First-principles data

formula & space group & method & result \\
\hline
Cr₅W₄ & P-3m1, no. 164 & OFR2 & cell volume V (9 atoms) 119.4 Å³ \\
BaEuAg₂Cu₂Ge₄ & C222, no. 21 & CHGNet 0.3.0 (machine-learned potential) & cell volume V 419.1 Å³; number of atoms in the cell 20; volume per atom 20.95 Å³ \\